{"formula": "ZnHgMgSe3", "sg": "P63mc, #186", "case": "at 6 GPa", "xc": "HSE", "calculated smallest direct gap [eV]": 1.495, "hole mass (harmonic mean over directions) [m_e]": 0.419}
{"formula": "Ga2Te3", "sg": "Cc", "case": "(010) surface, ending in GaTe2 over Te", "xc": "r2SCAN+rVV10", "surface energy [J/m2]": 0.43}
{"formula": "GaAg2BSe4", "sg": "I-4, #82", "case": "gallium-on-silver antisite, 2a site, fractional coordinates 0, 0, 0, growth limit where the defect forms most readily", "xc": "r2SCAN with HSE06 band edges", "remark": "further charges may be stable", "formation energy with Fermi level in mid gap [eV]": 2.41}
{"formula": "ordered GaP0.5Sb0.5", "sg": "I-42d, #122", "xc": "LDA", "calculated band gap [eV]": 0.53}
{"formula": "Zn2TeSe", "sg": "P3m1", "case": "Te on Zn's site, site 1b at 1/3 2/3 0.47", "xc": "r2SCAN+rVV10 with HSE06 band edges", "zero phonon line (electron capture at charge +1) [eV]": 0.92, "relaxation energy (electron capture at charge +1) [eV]": 0.36, "mean phonon energy (electron capture at charge +1) [meV]": 18, "lower bound on the Huang Rhys factor (electron capture at charge +1)": 20.3, "classical barrier to nonradiative capture (electron capture at charge +1) [eV]": 0.22, "emission peak if radiative (electron capture at charge +1) [eV]": 0.56}
{"formula": "Hg2CdSe3", "sg": "P3m1, #156", "xc": "r²SCAN", "lowest optical phonon at the zone centre (negative if imaginary) [cm⁻¹]": 19.46}
{"formula": "TlNi5As", "sg": "P4/mmm, #123", "xc": "PET-OMat-S (machine-learned potential)", "energy of formation [eV/atom]": 0.00}
{"formula": "BiLaO2Se", "sg": "I41/amd, #141", "xc": "r²SCAN", "density [g/cm³]": 7.73, "energy above competing phases [meV/atom]": 28, "cohesive energy [eV/atom]": 5.10}
{"formula": "a-Zn–Ge–In–Al–O (17.4 at.% Zn, 10.4 at.% Ge, 7 at.% In, 6.6 at.% Al and 58.6 at.% O)", "xc": "r2SCAN+rVV10", "remark": "a learned potential made the glass", "density [g/cm³]": 5.120, "Young's modulus [GPa]": 93.153, "mean coordination of the cations": 4.573, "mean bond length [Å]": 1.948, "formation energy [eV/atom]": -1.942}
{"formula": "S2O5F2", "sg": "P-421c, #114", "xc": "r2SCAN+rVV10", "distance to the next valence band [eV]": 0.00}
{"formula": "Bi2Ba2KO7", "sg": "I4mm, #107", "xc": "r²SCAN", "interband ε2 (3 eV)": 1.8, "interband ε2 (5 eV)": 2.7}
{"formula": "Y4MnOS6", "sg": "P63mc", "xc": "r²SCAN", "mean Bader basin volume (Y) [Å³]": 14.0, "mean Bader basin volume (Mn) [Å³]": 11.2, "mean Bader basin volume (O) [Å³]": 13.3, "mean Bader basin volume (S) [Å³]": 25.6}
{"formula": "AuAlTe", "sg": "C2/m", "case": "at 600 K", "xc": "r2SCAN+rVV10", "cubic forces at classical thermal displacements percent of harmonic": 28, "four phonon percent of heat carrying phonons scattering": 16, "tunnelling percent of conductivity": 5}
{"formula": "GaAgSr", "sg": "P63/mmc, #194", "xc": "r²SCAN", "states at the Fermi level [per eV per atom]": 0.67}
{"formula": "Ag3BO3 (silver(I) orthoborate)", "sg": "R-3c, #167", "case": "p-type conduction", "xc": "r2SCAN with spin–orbit coupling", "remark": "The undoped crystal's own electrons and holes change the coefficient by 10 μV/K or more up to 10¹⁸ per cm³ at 900 K, and the second set's often at heavier doping and lower temperature too. Those values hang on the gap, and on giving electrons and holes the same relaxation time. r2SCAN usually makes a gap too narrow. HSE06 gives these bands a gap of 2.20 eV", "highest power factor over relaxation time (300 K) [×10¹⁰ W/(m K² s)]": 15, "highest power factor over relaxation time (600 K) [×10¹⁰ W/(m K² s)]": 18, "highest power factor over relaxation time (900 K) [×10¹⁰ W/(m K² s)]": 19}
{"formula": "double perovskite LuLiCs2Cl6", "case": "(111) slab", "xc": "r²SCAN", "adsorption energy of CO by the try's functional [eV]": -0.24}